First-principles data

revTPSS predicts that Fe6Ga2N (Fm-3m, #225) has a net magnetic moment of 1.28 μB/atom. r2SCAN meta-GGA gives KGeVS3 (P2_1/m, #11) a net magnetic moment of 0.33 μB/atom.